Simulation summary

antifluorite Na₂Se, Se-site vacancy (V_Se) | r²SCAN+rVV10 with HSE06 band edges (remark: further charges may be stable) | E_ZPL (electron capture, initial charge +2) 1.79 eV | lattice reorganization energy λ (e⁻ capture, initial q = +2) 0.67 eV | mean phonon energy of the q → q − 1 electron-capture transition with q = +2 18 meV | lower-bound Huang-Rhys factor for capture of an electron by the defect with charge +2 37.3 | classical CC-diagram barrier to nonradiative electron trapping by a defect of charge +2 0.47 eV | emission peak energy for radiative electron capture in charge state +2 1.12 eV
copper scandium oxide Cu₂ScO₄ (I4₁/a) | r2SCAN meta-GGA (remark: In frozen waves, with the same functional and other k-points, the mode nearest to the one at 284 cm⁻¹ lies at 296, so that frequency is doubtful) | slope of ω(P) for the highest-energy phonon 4.1 cm-1/GPa | Grüneisen parameter of the highest-frequency mode 1.14 | smallest Gruneisen parameter of phonon modes at 50 cm-1 and above 0.11 | bulk modulus (K) 185 GPa
AgIn₅Se₄S₄ (P4̄2m) | r²SCAN+rVV10 and r²SCAN | maximum thickness-shear electromechanical coupling coefficient k² 3.7 % | thin-film piezo coefficient e31f (max.) 0.30 C m⁻² | largest piezoelectric energy harvesting (PEH) figure of merit 1.1 GPa
Zr4TlC3 (P63/mmc), (0001) surface | r2SCAN meta-GGA | surface energy σ 1.69 J/m2
La4CoSn8 (Pmm2) | r2SCAN meta-GGA | elastic stiffness constant C44 34.7 GPa | elastic stiffness constant C55 37.5 GPa | elastic stiffness constant C66 49.2 GPa
manganese platinum sulfide Mn₃PtS₈ (R3̄m), calculated at 600 K | r²SCAN+rVV10 | phonon frequency at 50% of cumulative κ_lat (grain size 100 nm) 70 cm^-1 | phonon frequency at 90% of cumulative κ_lat (grain size 100 nm) 145 cm^-1
hafnium zirconium oxide HfZrO₄ (Pc), Ti–Al defect pair (Ti_Hf–Al_Hf), chemically ordered alloy | HSE06 hybrid DFT (remark: Al_Hf–Ti_Hf can rearrange into a lower defect) | pairing energy (Al_Hf⁰ + Ti_Hf⁰ -> (Al_Hf–Ti_Hf)⁰, energy cost of separating the pair) 0.22 eV | pairing energy (Al_Hf¹⁻ + Ti_Hf⁰ -> (Al_Hf–Ti_Hf)¹⁻, energy cost of separating the pair) 0.20 eV | pairing energy (Al_Hf¹⁻ + Ti_Hf¹⁻ -> (Al_Hf–Ti_Hf)²⁻, energy cost of separating the pair) -0.02 eV | pairing energy (Al_Hf¹⁻ + Ti_Hf²⁻ -> (Al_Hf–Ti_Hf)³⁻, energy cost of separating the pair) -0.15 eV
C₁₂H₁₃Br₂N₃Pd (P1̄) | r²SCAN+rVV10 shifted to the HSE06 gap | refractive index at 589 nm in a direction 27° from the a axis 1.66 | refractive index at 589 nm in a direction 27° from the b axis 2.00 | RI at 589 nm (43° from the c axis) 2.06